First-principles data

Q: What does WC give for Ru$_{2}$NiAl$_{3}$ in P$\bar{3}$m1 (at 5 gigapascals)?
A: The cell volume per atom is 12.5 Å³ per atom.

Q: What does DFT (r2SCAN) give for Pd$_{2}$Cu$_{2}$InSn in I4mm (ε$_{biax}$ = -0.8% in the (110) plane)?
A: The minimum optical phonon frequency ω$_{min}$ at the Γ point (imaginary modes negative) is 70.87 cm⁻¹.

Q: What does r2SCAN+U give for K$_{2}$Fe(SO$_{4}$)$_{2}$·6H$_{2}$O Tutton salt?
A: The elastic stiffness constant C$_{44}$ is 10.0 GPa, the elastic stiffness constant C$_{55}$ is 15.4 GPa, the elastic stiffness constant C$_{66}$ is 9.6 GPa, the elastic stiffness constant C$_{15}$ is -4.9 GPa, the elastic stiffness constant C$_{25}$ is 0.1 GPa and the elastic stiffness constant C$_{35}$ is -1.1 GPa.

Task: estimate the DFT (r2SCAN) result for Ba$_{3}$Ga$_{2}$O$_{6}$ in I4/mmm (at 5 gigapascals).
Answer: orientationally averaged effective hole mass (harmonic average) 1.187 mₑ

Q: What does r2SCAN+rVV10 give for a film of TiTe$_{2}$(0001) [P$\bar{3}$m1] on GaN(111)A [F$\bar{4}$3m] (remark: this method failed a lab check: work of separation)?
A: The work of separation is 0.786 J m-2.

Task: estimate the DFT (r2SCAN) result for 6H-perovskite Ba3HoRu2O9 (remark: 4f levels left out).
Answer: distance to the convex hull 0.0 meV/atom, density ρ 7.04 g/cm^3 and non-4f contribution to the total magnetic moment 0.00 μB per formula unit

Task: estimate the PBEsol+DMFT result for Cs3MnO3 in P1.
Answer: largest local d moment surviving at long times in the paramagnet 3.844 Bohr magnetons and maximum equal-time d-shell moment 3.938 Bohr magnetons

Task: estimate the r2SCAN+rVV10 result for amorphous (In$_{2}$O$_{3}$)$_{0.67}$(Ga$_{2}$O$_{3}$)$_{0.33}$ (remark: a learned potential made the glass).
Answer: high-frequency relative permittivity (ε$_{∞}$) 4.25 and static permittivity ε$_{s}$ 15.5